Simulation summary

SiP2O7 in #148
functional: r2SCAN meta-GGA
conventional cell volume (hexagonal axes): 348.3 Å³
number of formula units Z: 3

Co3Ni4Cu3 in P3m1
functional: MACE-MPA-0 (machine-learned potential)
unit cell volume: 111.9 Å³
number of formula units Z: 1